Calculated properties

Formula & Space group & Functional & Result \\
\hline
RhLa$_{2}$Ca$_{2}$ & P4/mmm, tetragonal & r²SCAN & interband ε2 (3 eV) 8.1; interband ε2 (5 eV) 3.7 \\
CdHgSr & P$\bar{6}$m2, hexagonal & r²SCAN & interband ε2 (0.5 eV) 66; interband ε2 (0.75 eV) 23; interband ε2 (1 eV) 26; interband ε2 (1.25 eV) 26; interband ε2 (1.5 eV) 20; interband ε2 (2 eV) 9.5 \\
ZnHf$_{2}$Si & P2$_{1}$/m, monoclinic & r²SCAN & interband ε2 (3 eV) 12; interband ε2 (5 eV) 9.1 \\
Mo5NiRh6 & Immm & r²SCAN & interband ε2 (0.5 eV) 144; interband ε2 (0.75 eV) 101; interband ε2 (1 eV) 78; interband ε2 (1.25 eV) 72; interband ε2 (1.5 eV) 62; interband ε2 (2 eV) 44 \\
Y3Ir7Si4 & C2/m & r²SCAN & interband ε2 (0.5 eV) 62; interband ε2 (0.75 eV) 43; interband ε2 (1 eV) 34; interband ε2 (1.25 eV) 29; interband ε2 (1.5 eV) 27; interband ε2 (2 eV) 20 \\
Mg$_{9}$YCa$_{2}$ & R$\bar{3}$m, rhombohedral & r²SCAN & interband ε2 (3 eV) 6.8; interband ε2 (5 eV) 2.1 \\
Ba2AgZn2Al & Ibam & r²SCAN & interband ε2 (0.5 eV) 57; interband ε2 (0.75 eV) 43; interband ε2 (1 eV) 31; interband ε2 (1.25 eV) 27; interband ε2 (1.5 eV) 22; interband ε2 (2 eV) 16 \\
ZnIr$_{9}$Ti$_{2}$ & P4/mmm, tetragonal & r²SCAN & interband ε2 (3 eV) 29; interband ε2 (5 eV) 8.1 \\
Ga$_{2}$Au$_{6}$Sr & C2/m, monoclinic & r²SCAN & interband ε2 (0.5 eV) 92; interband ε2 (0.75 eV) 58; interband ε2 (1 eV) 38; interband ε2 (1.25 eV) 27; interband ε2 (1.5 eV) 21; interband ε2 (2 eV) 15 \\
filled skutterudite Ru$_{4}$SrP$_{12}$ & - & r²SCAN & interband ε2 (3 eV) 13; interband ε2 (5 eV) 16 \\
Al$_{5}$InSc$_{2}$ & Amm2, orthorhombic & r²SCAN & interband ε2 (3 eV) 20; interband ε2 (5 eV) 9.4 \\
PdNiTe$_{6}$ & R$\bar{3}$, rhombohedral & r2SCAN+rVV10 & interband ε2 (3 eV) 10; interband ε2 (5 eV) 3.2 \\